First-principles data

| Crystal | Space group | System | Functional | Result | expt. |
|---|---|---|---|---|---|
| LuMn3CoC | P6/mmm | - | GGA-PBE | largest spin moment on one atom 1.930 μB | - |
| LiSrMn2F8 | I422 | - | r2SCAN meta-GGA | largest spin moment on one atom 4.210 μB | - |
| CdZnMn4O8 | F222 | +3% biaxial strain in the (001) plane, other dimensions held | LDA+U | largest spin moment on one atom 3.825 μB | - |
| TiBrCl | P4/nmm | (100) slab, 8.8 Å film | DFT-LDA | largest spin moment on one atom 1.415 μB | - |
| Ba4AuVO6 | Cmcm | - | PBE+U | largest spin moment on one atom 1.740 μB | - |
| MnGeO3 | R3c | -3.6% biaxial strain in the (0001) plane | GGA-PBE | largest spin moment on one atom 4.243 μB; energy relative to the unstrained cell 36.07 meV/atom; mean in-plane stress, positive in tension -15.70 GPa | unstrained MnGeO3 (orthopyroxene (enstatite type), Pbca): ordered moment 4.37 μB (for Mn, 1.1 K, first Mn sublattice, neutron diffraction) |
| Zr3Mn8Al | Cm | - | GGA-PBE | largest spin moment on one atom 1.660 μB | - |
| rhombohedral BiFeO3 | R3c | +1% uniaxial strain along [0001] | GGA-PBEsol | largest spin moment on one atom 3.620 μB; energy relative to the unstrained cell 0.330 meV/atom; uniaxial stress, positive in tension 1.206 GPa | unstrained BiFeO3 (R3c): ordered moment 3.75 μB (for Fe) |